DFT (r2SCAN) gives Be₃K₄O₅ (space group C2/c) an isochoric heat capacity (50 K) of 54 J/(mol K), an isochoric heat capacity (100 K) of 116 J/(mol K), an isochoric heat capacity (200 K) of 181 J/(mol K), an isochoric heat capacity (298 K) of 218 J/(mol K), an isochoric heat capacity (600 K) of 270 J/(mol K) and an isochoric heat capacity (1000 K) of 287 J/(mol K).